DFT results

compound  symmetry  theory  unit cell volume (Z = 1) [Å³]  volume per atom [Å³]
CdZn5O6  P31m, #157  LDA  144.6  12.05